DFT results

Calculations on the Hg_Sn defect in ordered CdSn0.5Si0.5As2 (space group I-4, no. 82) with the study of a defect (r2SCAN+rVV10, along one configuration coordinate) yield a width of the defect's emission band at half its height, at 300 K of 0.17 eV.

With the study of a defect (r2SCAN+rVV10, along one configuration coordinate), we obtain for Au on Cd's site in Cd2Zn2TeSe3 (space group C2) a width of the defect's emission band at half its height, at 300 K of 0.23 eV and a defect's Huang-Rhys factor of 9.0.